DFT results

At the r2SCAN+rVV10 level, Ag2 Sc1 Sn3 Te6 [C2/m] shows a silver electric field gradient (Vzz) of -0.96 ×10²¹ V/m², a (Vxx − Vyy)/Vzz at the Ag site of 0.51, a scandium electric field gradient (Vzz) of 1.11 ×10²¹ V/m², a (Vxx − Vyy)/Vzz at the Sc site of 0.04, a magnitude of e²qQ/h at the Sc site of 5.89 MHz and a highest zero-field quadrupole resonance frequency of the Sc nuclei of 1.26 MHz.

According to r2SCAN, F2 Na1 O2 Re1 [Cmcm] has a sodium electric field gradient (Vzz) of 0.85 ×10²¹ V/m², a (Vxx − Vyy)/Vzz at the Na site of 0.52, a magnitude of e²qQ/h at the Na site of 2.13 MHz, a highest zero-field quadrupole resonance frequency of the Na nuclei of 1.11 MHz, a rhenium electric field gradient (Vzz) of -15.6 ×10²¹ V/m² and a (Vxx − Vyy)/Vzz at the Re site of 0.26.

According to r2SCAN, Ge3 Li2 Y2 [Cmcm] has a lithium electric field gradient (Vzz) of -0.06 ×10²¹ V/m², a (Vxx − Vyy)/Vzz at the Li site of 0.55, a magnitude of e²qQ/h at the Li site of 0.059 MHz and a highest zero-field quadrupole resonance frequency of the Li nuclei of 0.031 MHz.

According to r2SCAN, Ni1 Pt1 [C2/m] has a nickel electric field gradient (Vzz) of 2.36 ×10²¹ V/m², a magnitude of e²qQ/h at the Ni site of 9.24 MHz and a highest zero-field quadrupole resonance frequency of the Ni nuclei of 4.63 MHz.

According to r2SCAN, Ba1 Bi1 F6 [P42/mcm] has a barium electric field gradient (Vzz) of 7.05 ×10²¹ V/m², a (Vxx − Vyy)/Vzz at the Ba site of 0.00, a magnitude of e²qQ/h at the Ba site of 40.2 MHz, a highest zero-field quadrupole resonance frequency of the Ba nuclei of 20.1 MHz, a bismuth electric field gradient (Vzz) of -11.0 ×10²¹ V/m² and a (Vxx − Vyy)/Vzz at the Bi site of 0.49.

According to r2SCAN+U, Co1 Np1 O6 Sr2 [P21/c] has a strontium electric field gradient (Vzz) of -4.15 ×10²¹ V/m², a (Vxx − Vyy)/Vzz at the Sr site of 0.58, a magnitude of e²qQ/h at the Sr site of 30.6 MHz, a highest zero-field quadrupole resonance frequency of the Sr nuclei of 4.97 MHz, a cobalt electric field gradient (Vzz) of 9.86 ×10²¹ V/m² and a (Vxx − Vyy)/Vzz at the Co site of 0.15.

At the r2SCAN level, Ca8Ir2Sn [C2] shows a tin electric field gradient (Vzz) of 9.80 ×10²¹ V/m² and a (Vxx − Vyy)/Vzz at the Sn site of 0.72.

At the r2SCAN level, Pt2TiAl [I4/mmm] shows a titanium electric field gradient (Vzz) of -1.66 ×10²¹ V/m², a (Vxx − Vyy)/Vzz at the Ti site of 0.00, a magnitude of e²qQ/h at the Ti site of 9.91 MHz, a highest zero-field quadrupole resonance frequency of the Ti nuclei of 2.12 MHz, an aluminum electric field gradient (Vzz) of -1.17 ×10²¹ V/m² and a (Vxx − Vyy)/Vzz at the Al site of 0.00.

At the r2SCAN level, As1 Ca2 O12 W2 Y1 [I41/a] shows a tungsten electric field gradient (Vzz) of -32.6 ×10²¹ V/m², a (Vxx − Vyy)/Vzz at the W site of 0.62, an arsenic electric field gradient (Vzz) of 2.92 ×10²¹ V/m², a (Vxx − Vyy)/Vzz at the As site of 0.00, a magnitude of e²qQ/h at the As site of 22.0 MHz and a highest zero-field quadrupole resonance frequency of the As nuclei of 11.0 MHz.

According to r2SCAN, O1 Si2 Sr6 [P21/c] has a silicon electric field gradient (Vzz) of 1.43 ×10²¹ V/m², a (Vxx − Vyy)/Vzz at the Si site of 0.71, an oxygen electric field gradient (Vzz) of 0.88 ×10²¹ V/m², a (Vxx − Vyy)/Vzz at the O site of 0.95, a magnitude of e²qQ/h at the O site of 0.547 MHz and a highest zero-field quadrupole resonance frequency of the O nuclei of 0.146 MHz.

At the r2SCAN level, Ca2 Ir1 Ni3 Sn4 [P-4m2] shows a calcium electric field gradient (Vzz) of -0.43 ×10²¹ V/m², a (Vxx − Vyy)/Vzz at the Ca site of 0.84, a magnitude of e²qQ/h at the Ca site of 0.427 MHz and a highest zero-field quadrupole resonance frequency of the Ca nuclei of 0.085 MHz.

According to r2SCAN, BaPbGa4O8 [Imm2] has a barium electric field gradient (Vzz) of -13.7 ×10²¹ V/m², a (Vxx − Vyy)/Vzz at the Ba site of 0.24, a magnitude of e²qQ/h at the Ba site of 77.9 MHz, a highest zero-field quadrupole resonance frequency of the Ba nuclei of 39.3 MHz, a lead electric field gradient (Vzz) of 12.5 ×10²¹ V/m² and a (Vxx − Vyy)/Vzz at the Pb site of 0.12.

At the r2SCAN+rVV10 level, ZrSiTe4 [Cmc21] shows a zirconium electric field gradient (Vzz) of -5.57 ×10²¹ V/m², a (Vxx − Vyy)/Vzz at the Zr site of 0.09, a magnitude of e²qQ/h at the Zr site of 23.7 MHz, a highest zero-field quadrupole resonance frequency of the Zr nuclei of 7.10 MHz, a silicon electric field gradient (Vzz) of -5.25 ×10²¹ V/m² and a (Vxx − Vyy)/Vzz at the Si site of 0.08.

At the r2SCAN level, Rh2 Sn1 Zn1 [P4/mmm] shows a tin electric field gradient (Vzz) of 0.47 ×10²¹ V/m² and a (Vxx − Vyy)/Vzz at the Sn site of 0.00.

At the r2SCAN level, La1 Mg8 Pd4 [I4/mmm] shows a lanthanum electric field gradient (Vzz) of 5.92 ×10²¹ V/m², a (Vxx − Vyy)/Vzz at the La site of 0.00, a magnitude of e²qQ/h at the La site of 29.5 MHz, a highest zero-field quadrupole resonance frequency of the La nuclei of 6.32 MHz, a palladium electric field gradient (Vzz) of -8.82 ×10²¹ V/m² and a (Vxx − Vyy)/Vzz at the Pd site of 0.38.

According to r2SCAN, antimony pentoxide [Pbam] has an antimony electric field gradient (Vzz) of -12.6 ×10²¹ V/m², a (Vxx − Vyy)/Vzz at the Sb site of 0.58, a magnitude of e²qQ/h at the Sb site of 166 MHz and a highest zero-field quadrupole resonance frequency of the Sb nuclei of 47.0 MHz.

At the r2SCAN level, B1 Eu1 Pd3 [Pm-3m] shows a europium electric field gradient (Vzz) of 0.00 ×10²¹ V/m², a palladium electric field gradient (Vzz) of -6.94 ×10²¹ V/m², a (Vxx − Vyy)/Vzz at the Pd site of 0.00, a magnitude of e²qQ/h at the Pd site of 111 MHz, a highest zero-field quadrupole resonance frequency of the Pd nuclei of 33.2 MHz and a boron electric field gradient (Vzz) of 0.01 ×10²¹ V/m².

According to r2SCAN+U+rVV10, I6 Ti1 V1 [P-31m] has a titanium electric field gradient (Vzz) of -1.26 ×10²¹ V/m², a (Vxx − Vyy)/Vzz at the Ti site of 0.00, a magnitude of e²qQ/h at the Ti site of 7.50 MHz, a highest zero-field quadrupole resonance frequency of the Ti nuclei of 1.61 MHz, a vanadium electric field gradient (Vzz) of 0.48 ×10²¹ V/m² and a (Vxx − Vyy)/Vzz at the V site of 0.00.

At the r2SCAN level, Pt2 Rh2 Y5 [Cmce] shows a rhodium electric field gradient (Vzz) of -7.46 ×10²¹ V/m² and a (Vxx − Vyy)/Vzz at the Rh site of 0.10.

According to r2SCAN, Tc1 Ti3 Zn2 [P4/mmm] has a technetium electric field gradient (Vzz) of 5.00 ×10²¹ V/m², a (Vxx − Vyy)/Vzz at the Tc site of 0.10, a magnitude of e²qQ/h at the Tc site of 15.6 MHz, a highest zero-field quadrupole resonance frequency of the Tc nuclei of 2.60 MHz, a zinc electric field gradient (Vzz) of -0.56 ×10²¹ V/m² and a (Vxx − Vyy)/Vzz at the Zn site of 0.88.

According to r2SCAN, As3 Cs1 O8 [C2/c] has a cesium electric field gradient (Vzz) of 3.78 ×10²¹ V/m², a (Vxx − Vyy)/Vzz at the Cs site of 0.55, a magnitude of e²qQ/h at the Cs site of 0.313 MHz and a highest zero-field quadrupole resonance frequency of the Cs nuclei of 0.065 MHz.

At the r2SCAN+U level, Ag2 Cl8 K1 Np1 [P-1] shows a potassium electric field gradient (Vzz) of 1.20 ×10²¹ V/m², a (Vxx − Vyy)/Vzz at the K site of 0.03, a magnitude of e²qQ/h at the K site of 1.76 MHz, a highest zero-field quadrupole resonance frequency of the K nuclei of 0.879 MHz, a silver electric field gradient (Vzz) of 2.37 ×10²¹ V/m² and a (Vxx − Vyy)/Vzz at the Ag site of 0.58.

At the r2SCAN level, Mn1 Pt3 Si4 Sr2 [P-4m2] shows a strontium electric field gradient (Vzz) of 2.01 ×10²¹ V/m², a (Vxx − Vyy)/Vzz at the Sr site of 0.30, a magnitude of e²qQ/h at the Sr site of 14.8 MHz, a highest zero-field quadrupole resonance frequency of the Sr nuclei of 2.45 MHz, a manganese electric field gradient (Vzz) of 1.96 ×10²¹ V/m² and a (Vxx − Vyy)/Vzz at the Mn site of 0.00.

According to r2SCAN, Ag3 Al4 Mg1 Sr2 [P-4m2] has a strontium electric field gradient (Vzz) of 2.81 ×10²¹ V/m², a (Vxx − Vyy)/Vzz at the Sr site of 0.20, a magnitude of e²qQ/h at the Sr site of 20.7 MHz, a highest zero-field quadrupole resonance frequency of the Sr nuclei of 3.44 MHz, a magnesium electric field gradient (Vzz) of -0.73 ×10²¹ V/m² and a (Vxx − Vyy)/Vzz at the Mg site of 0.00.